DFT results

Within DFT-r2SCAN, Ca on Hf's site next to La on Hf's site in monoclinic HfO2 (P21/c) is found to have a metastable transition level above valence band (-2/-3) of 0.88 eV.
Within DFT-r2SCAN, the Si-Si pair (Si_Al–Si_Al) in α-Al2O3 (R-3c, #167) is found to have a metastable transition level above valence band (+2/+1) of 5.98 eV, a metastable transition level above valence band (+1/0) of 5.34 eV, a metastable transition level above valence band (0/-1) of 5.71 eV and a metastable transition level above valence band (-1/-2) of 5.63 eV.
The Be-Zn pair (Be_Ga–Zn_Ga) in wurtzite GaN was studied in DFT-HSE06, where its metastable transition level above valence band (0/-1) equals 0.40 eV and its metastable transition level below conduction band (0/-1) equals 2.79 eV.